Q: What does PW91 give for fcc zirconium (remark: doubtful: it includes the strain energy of another functional's geometry)?
A: The structural energy difference ΔE relative to the hcp phase is 38.23 meV per atom.